the study of adsorption in HSE06 (starting from r2SCAN's structures) gives a (010)-oriented surface of orthorhombic GaAl₄Sb₅ (Imm2) a HSE06 ΔE_ads(H) of 0.47 eV.